DFT results

According to r2SCAN, the (110) surface plane of cubic Pt3In7 (Im-3m) (outermost layer In, subsurface Pt) has a work function of 4.0 eV. At the SOGGA11 level, tetragonal Ca2Pd4ZnGe3 (P-4m2) shows a density of states within about 0.4 eV of the Fermi level of 0.504 states/eV per atom. According to rVV10, TiAs2O6F2 (P-3) has a lowest optical phonon at the zone centre (negative if imaginary) of 91.02 cm⁻¹. At the r2SCAN+rVV10 level, amorphous Sn56Ga23In21 oxide (remark: a learned potential made the glass) shows a density of 6.28 g/cm³. At the r2SCAN+rVV10 level, RbI2Br (Pnma) shows a quadrupole coupling size (Br) of 227 MHz and a highest NQR line (Br) of 114 MHz. At the r2SCAN level, Ni4GeSi (Pnma) shows an interband ε2 (3 eV) of 12 and an interband ε2 (5 eV) of 10. According to r2SCAN+rVV10, K2PaTiTe4 (P2/m) has a nearest neighbours (Ti–Te) of 2.95 Å, a nearest neighbours (Pa–Te) of 3.06 Å and a nearest neighbours (K–Te) of 3.39 Å. According to LDA, monoclinic CsTlTeSe4 (Cm) has a volume of 30 Å³ per atom. At the r2SCAN level, W3Mo3B4 (Amm2) shows an elastic constant (C11) of 543 GPa, an elastic constant (C12) of 219 GPa, an elastic constant (C13) of 222 GPa, an elastic constant (C22) of 557 GPa, an elastic constant (C23) of 230 GPa and an elastic constant (C33) of 549 GPa. At the r2SCAN level, hexagonal BaTl2 (P6_3/mmc) shows an interband ε2 (0.5 eV) of 28, an interband ε2 (0.75 eV) of 26, an interband ε2 (1 eV) of 30, an interband ε2 (1.25 eV) of 41, an interband ε2 (1.5 eV) of 44 and an interband ε2 (2 eV) of 22. According to HSE06, the (100) surface of Mn2CrCGe (I4/mcm) (7.8 Å film) has a magnetic moment of 1.8 μB per atom. At the r2SCAN level, orthorhombic Ca3MgIn2 (Cmmm) shows a plasma frequency of 5.27 eV, a rms Fermi velocity of 7.63 ×10⁵ m/s, a resistivity times mean free path of 13.9 ×10⁻¹⁶ Ω m², a lowest plasma frequency of 5.24 eV, a highest plasma frequency of 5.35 eV and a resistivity times mean free path along best axis of 13.6 ×10⁻¹⁶ Ω m². At the r2SCAN level, orthorhombic Co5Ru (Amm2) shows a formation energy of 0.1 eV per atom. According to r2SCAN+U, orthorhombic AlWO4 (Cmmm) has a mean phonon frequency (Al) of 394 cm-1, a mean phonon frequency (W) of 174 cm-1 and a mean phonon frequency (O) of 503 cm-1. At the r2SCAN level, monoclinic Tl2MgNp3O12 (C2/m) shows an electron density of states mass of 22 m_e, an effective density of conduction states at 300 K of 2.6e+21 per cm³, a distance to the next conduction band of its spin of 0.00 eV, a distance to the conduction bottom of the other spin of 0.01 eV, a hole density of states mass of 20 m_e and an effective density of valence states at 300 K of 2.2e+21 per cm³. At the r2SCAN+rVV10 level, PtAsO2F6 (Cmmm) shows a magnetic moment of 0.1 μB per atom.